Computed values

According to r²SCAN, ordered AlP0.5As0.5 [P-4m2, tetragonal] has a V/N of 21.6 Å3/atom.
According to PBEsol, Bi1 O2 Rb1 [R-3m, rhombohedral] has a direction-averaged hole mass mh (harmonic mean) of 1.728 mₑ, a VRH shear modulus G of 38.24 GPa, a VRH Young's modulus of 97.93 GPa, a single-crystal elastic constant C11 of 139.4 GPa and a single-crystal elastic constant C12 of 48.97 GPa.
According to r²SCAN, Cu1 F4 Rb1 [P4/mmm, tetragonal] has a formation energy of -2.19 eV/atom.
According to PBE, As1 Ge2 S2 [R3m, rhombohedral] has a magnetic moment per atom of 0.00 μ_B/atom.